Computed values

Compound; Symmetry; Method; Remark; Result
SrCaTl; #62; GGA-PBEsol; -; total spin moment 0.00 μB/formula unit
Nb3Ga2; #127; r2SCAN+rVV10; -; net magnetic moment 0.00 μB per formula unit
BaCoN; #62; r2SCAN meta-GGA; -; magnetic moment 1.79 μB/formula unit
Ba2MnO3; #15; PBE+U; -; net moment 0.00 μB/formula unit
TiNF; #59; rev-vdW-DF2; -; net moment 0.00 μB per formula unit
Ba3ThRu2O9; #15; r2SCAN meta-GGA; -; net magnetic moment 0.00 μB per formula unit
Hf2VSe3Te3; #156; GGA-PBE; another spin order may be lower; total magnetic moment 1.21 μB/formula unit
InWO4; #65; r2SCAN+rVV10; the magnetic order is undecided; total magnetic moment 1.00 μB per formula unit
CdMnGa4S8; #81; r2SCAN+rVV10; -; magnetic moment 0.00 μB/formula unit
Li2SrEuF6; #225; r2SCAN meta-GGA; -; total magnetic moment 7.0 μB per formula unit
Ni5Al; Pmmn; HISS; "doubtful: it relaxed to a cell whose proportions differ from the given one's by over 8%; another spin order may be lower"; net moment 4.10 μB per formula unit
BaSrBi3; #52; r2SCAN+rVV10; -; magnetic moment 0.00 μB per formula unit
Mn2PtNi5; P4/mmm; r2SCAN meta-GGA; another spin order may be lower; magnetic moment 10.94 μB/formula unit
NaC2H; #57; r2SCAN+rVV10; -; net magnetic moment 0.00 μB per formula unit
MgZnTe2; #122; r2SCAN+rVV10; -; net moment per formula unit 0.00 μB
KCuVOF5; #9; r2SCAN+U; the magnetic order is undecided; net magnetic moment 0.00 μB/formula unit